DFT results

Crystal; Functional; Remark; Result
P63/mmc V2AlC(0001) on Fm-3m ZrO2(111), fit 2; r²SCAN+rVV10; this method failed a lab check: work of separation; work of separation (WoS) 2.77 J m⁻²
tetragonal BaTiO₃ (210)/AgAlTe₂ (110) junction; r²SCAN+rVV10; -; "work of separation (WoS) 1.03 J m⁻²; shortest interfacial contact distance 1.74 Å"
I-42d ZnSiAs2(110) on I-42d CuAlSe2(110); r²SCAN+rVV10; -; "interfacial separation energy per unit area 1.44 J m⁻²; shortest interfacial contact distance 2.34 Å; interfacial dipole 0.04 eV"
LiCl (100)/LiI (110) junction; r²SCAN+rVV10; -; "work of separation (WoS) 0.225 J m⁻²; shortest interfacial contact distance 2.50 Å; interfacial dipole -0.868 eV"